{"formula": "Bi3 I3 Pt4 Tl2", "sg": "Cm", "case": "free-standing 2D crystal, 1 layer", "xc": "PET-MAD-S 1.6+D3(BJ) (machine-learned potential)", "cleavage energy [J/m2]": 0.4}
{"formula": "Pt1 S4 Sn1", "sg": "P2/m", "case": "free-standing 2D crystal, 1 layer", "xc": "MACE-MPA-0+D3(BJ) (machine-learned potential)", "cleavage energy [J/m2]": 0.5}
{"formula": "S1 Sb2 Te2", "sg": "R3m", "case": "free-standing 2D crystal, 2 layers", "xc": "SevenNet-0+D3(BJ) (machine-learned potential)", "cleavage energy [J/m2]": 0.4}
{"formula": "YCl", "sg": "R-3m", "case": "sheet, 2 layers", "xc": "LDA", "cleavage energy [J/m2]": 0.2}